Calculated properties

[DFT (r2SCAN)] Be3O(CN2)2 (P-3m1): density = 2.71 g/cm³, cohesive energy = 5.52 eV/atom
[DFT-PBE] CaNaSb (No. 62): density = 3.47 g/cm³, energy above competing phases = -37 meV/atom, cohesive energy = 2.68 eV/atom
[rev-vdW-DF2] Cs4PbSbF3 (P3m1): density = 5.25 g/cm³, energy above competing phases = 27 meV/atom
[DFT (r2SCAN)] AlZnNaF6 (No. 74): density = 3.06 g/cm³, energy above competing phases = 41 meV/atom, cohesive energy = 4.50 eV/atom
[DFT-PBEsol] fluorite-type platinum dialuminide, under biaxial strain of +4.5% in the (110) plane: density = 7.902 g/cm³, mean distance to the nearest neighbour = 2.554 Å, shortest distance from Pt to its first shell of neighbours = 2.554 Å, longest distance from Pt to its first shell of neighbours = 2.607 Å, strain normal to the (110) plane = -6.510 % [observed: unstrained PtAl2 (Fm-3m): density 7.963 g/cm³ (X-ray)]
[r²SCAN+rVV10] Au3Gd3Sb4 (No. 220): density = 10.59 g/cm³, energy above competing phases = -56 meV/atom, cohesive energy = 4.48 eV/atom
[DFT (r2SCAN)] AgBa2InTe4 (I-42m): density = 6.19 g/cm³, energy above competing phases = 60 meV/atom, cohesive energy = 3.50 eV/atom
[DFT (r2SCAN)] Pb2AgY (No. 123): density = 10.02 g/cm³, energy above competing phases = 40 meV/atom, cohesive energy = 3.51 eV/atom, states at Fermi level = 0.40 per eV per atom
[r²SCAN+rVV10] Hg3I2Br (No. 139): density = 7.72 g/cm³, energy above competing phases = 5 meV/atom, cohesive energy = 1.46 eV/atom
[DFT (r2SCAN)] Cu2Mn2BaSb3 (No. 99): density = 6.34 g/cm³, cohesive energy = 3.36 eV/atom, states at Fermi level = 0.466 per eV per atom
[DFT (r2SCAN)] Sn4AuKCs4 (No. 82): density = 3.25 g/cm³, cohesive energy = 2.24 eV/atom
[DFT (r2SCAN)] AlBaSiH (No. 156): density = 3.78 g/cm³, energy above competing phases = -75 meV/atom, cohesive energy = 3.70 eV/atom